DFT results

With r2SCAN, we obtain for Nb₃O₆Y [P6̄2m, No. 189] a net moment per formula unit of 0.00 μB.
With HSE06, we obtain for BaNiP₂V [I4̄m2, No. 119] a net moment per formula unit of 1.06 μB.
With PBEsol, we obtain for Mn2FeGa [F-43m] (remark: doubtful; another spin order may be lower) a net moment per formula unit of 1.07 μB.
With r2SCAN, we obtain for Al₂BaGe₂ [P3̄m1, No. 164] a net moment per formula unit of 0.00 μB.
With r²SCAN+rVV10, we obtain for Sn3GeO4 [R3] a net moment per formula unit of 0.00 μB.
Calculations on Y3FeAl3Si2 [P-62m] with PBEsol yield a net moment per formula unit of 0.00 μB.
With r²SCAN+rVV10, we obtain for selenium monoxide [Fmm2, No. 42] a net moment per formula unit of 0.00 μB.
Calculations on lanthanum ferrite [Pm3̄m, No. 221] with r2SCAN (remark: another spin order may be lower) yield a net moment per formula unit of 4.25 μB.